First-principles data

Within r2SCAN+rVV10, LaSbTe (P4/nmm) is found to have a total spin moment of 0.00 μB per formula unit.
monoclinic Li$_2$MgNpSe$_4$ (P2/m, monoclinic) was studied in r²SCAN, where its total spin moment equals 0.00 μB per formula unit.
Within r²SCAN, triclinic SrLaTa$_2$O$_3$N$_3$ (P1, triclinic) is found to have a total spin moment of 0.00 μB per formula unit.
Within r2SCAN+SOC, TaMoCo4Al2 (P4/mmm) (remark: another spin order may be lower) is found to have a total spin moment of 4.98 μB per formula unit.
Within r²SCAN, AgFeSnSe4 (Imma) (remark: another spin order may be lower) is found to have a total spin moment of 1.00 μB per formula unit.
Within r²SCAN, tetragonal BaV$_2$As$_2$ (I4/mmm, tetragonal) is found to have a total spin moment of 0.00 μB per formula unit.
orthorhombic MgPH$_2$Br (Pmmn, orthorhombic) was studied in r²SCAN, where its total spin moment equals 0.00 μB per formula unit.
Within r²SCAN, hexagonal Fe$_3$Se$_4$ (P6$_3$/m, hexagonal) (remark: another spin order may be lower) is found to have a total spin moment of 6.94 μB per formula unit.
Within HSE, monoclinic LiFeO$_2$ (C2/m, monoclinic) (remark: other calculations of this phase find no net moment) is found to have a total spin moment of 5.0 μB per formula unit.
rhombohedral NiSb$_2$S$_4$ (R$\bar{3}$m, rhombohedral) was studied in r2SCAN+rVV10, where its total spin moment equals 0.00 μB per formula unit.
orthorhombic Rb$_2$MgBe$_2$S$_4$ (C222, orthorhombic) was studied in GGA-PBE, where its total spin moment equals 0.00 μB per formula unit.
LaNiSn2 (Cmcm) was studied in r2SCAN+rVV10, where its total spin moment equals 0.00 μB per formula unit.
Within r2SCAN+rVV10, tetragonal RbVO$_2$ (I$\bar{4}$2d, tetragonal) is found to have a total spin moment of 2.0 μB per formula unit.
rhombohedral Ta$_5$Ir$_2$B$_{12}$ (R3m, rhombohedral) was studied in GGA-PBE, where its total spin moment equals 0.00 μB per formula unit.
Within r²SCAN, hexagonal TiMnCuBe$_3$ (P6$_3$mc, hexagonal) is found to have a total spin moment of 1.96 μB per formula unit.
orthorhombic Co$_5$Pt (Cmmm, orthorhombic) was studied in HSE, where its total spin moment equals 10.23 μB per formula unit.
monoclinic Tl$_5$OsO$_6$ (C2/m, monoclinic) was studied in r²SCAN, where its total spin moment equals 0.99 μB per formula unit.
trigonal VMo$_2$O$_8$ (P$\bar{3}$m1, trigonal) was studied in r2SCAN+rVV10+SOC (remark: another spin order may be lower), where its total spin moment equals 1.00 μB per formula unit.
Within r2SCAN+rVV10, orthorhombic Cd$_3$Be$_{12}$PoTe$_{14}$ (Imm2, orthorhombic) is found to have a total spin moment of 0.00 μB per formula unit.
hexagonal Lu$_3$Eu$_2$Si$_3$ (P6$_3$/mcm, hexagonal) was studied in PBE+U (remark: another spin order may be lower), where its total spin moment equals 14.39 μB per formula unit.
Within r²SCAN, monoclinic Mg$_3$MnScN$_4$ (P2$_1$/c, monoclinic) is found to have a total spin moment of 0.00 μB per formula unit.
orthorhombic CsNO$_3$ (Pnma, orthorhombic) was studied in r2SCAN+rVV10, where its total spin moment equals 0.00 μB per formula unit.
Within r²SCAN, La(OH)2F (P21/m) is found to have a total spin moment of 0.00 μB per formula unit.
Within r2SCAN+U, tetragonal Ba$_2$CuGe$_2$O$_7$ (P$\bar{4}$2$_1$m, tetragonal) is found to have a total spin moment of 0.00 μB per formula unit.
tetragonal Sr$_3$RuFe$_2$O$_9$ (P4/mmm, tetragonal) was studied in PBEsol+SOC (remark: other calculations of this phase find no net moment), where its total spin moment equals 7.44 μB per formula unit.
spherocobaltite (CoCO$_3$) was studied in GGA-PBEsol, where its total spin moment equals 0.00 μB per formula unit.
tetragonal HfPS (P4/nmm, tetragonal) was studied in r²SCAN, where its total spin moment equals 0.00 μB per formula unit.
Within r²SCAN, clinopyroxene CaMnGe$_2$O$_6$ is found to have a total spin moment of 0.00 μB per formula unit.
orthorhombic CoPtO$_3$ (Cmmm, orthorhombic) was studied in r²SCAN, where its total spin moment equals 1.98 μB per formula unit.
tetragonal Sr$_2$MnRh$_4$Sn$_3$ (P$\bar{4}$m2, tetragonal) was studied in r²SCAN, where its total spin moment equals 0.00 μB per formula unit.
Fe2Si2O5(OH)4 (P1) was studied in r2SCAN+U+rVV10, where its total spin moment equals 0.00 μB per formula unit.
Within r2SCAN+rVV10, hexagonal NOF$_3$ (P6$_3$mc, hexagonal) is found to have a total spin moment of 0.00 μB per formula unit.